Computed values

Crystal  Space group  Method  Result
Hf₂N  P-3m1  r²SCAN  cell volume (3 atoms) 46.50 Å³
MoCd₁₆Hg₁₅O₁₆Se₁₆  P1  r²SCAN  unit-cell volume (Z = 1) 1375 Å³; volume per atom 21.48 Å³
Hg₂Zn₂SSe₃  P3m1  vdW-DF3-opt1  cell volume V 199.3 Å³; number of formula units Z 1; volume per atom 24.91 Å³
NaGeP  P6₃mc  HSE  conventional cell volume (Z = 2) 130.0 Å³; volume per atom 21.66 Å³
Zn₅Se₄Te  Immm  r²SCAN  volume of the unit cell 395.3 Å³; number of formula units Z 2
AlKTe₂  I4/mcm  r2SCAN+rVV10  volume of the unit cell (16 atoms) 509.0 Å³
CuPt₄Sb₃  P1  r2SCAN+rVV10  unit cell volume (16 atoms) 297.3 Å³
Ag4AlGa3Te8  P1  r²SCAN  unit cell volume 480.6 Å³; number of atoms in the cell 16
NbAlBaO₅  C2/c  SevenNet-0 (machine-learned potential)  cell volume 469.2 Å³; number of formula units Z 4
half-Heusler CoTiSb  -  GGA-PBE  unit cell volume 204.3 Å³; number of atoms in the cell 12
CoNi3Ge2Si2  Pm  SevenNet-0 (machine-learned potential)  cell volume 101.8 Å³; number of formula units Z 1; volume per atom 12.73 Å³
Li₂SiO₃  Cmc2₁  r2SCAN+rVV10  unit cell volume 231.6 Å³; number of formula units Z 4
CdSn4Se5  I4/m  SevenNet-l3i5 (machine-learned potential)  unit-cell volume 538.8 Å³; number of formula units Z 2; volume per atom 26.94 Å³
In₄P₃Sb  P-43m  GGA-PBEsol  conventional cell volume 220.4 Å³; number of formula units Z 1; volume per atom 27.55 Å³
LaPtBiO6  P312  r2SCAN+rVV10  volume of the conventional unit cell (Z = 1) 130.3 Å³; volume per atom 14.48 Å³
YSc2Hf3Ir6  Immm  GGA-PBEsol  volume of the unit cell (24 atoms) 410.9 Å³; volume per atom 17.12 Å³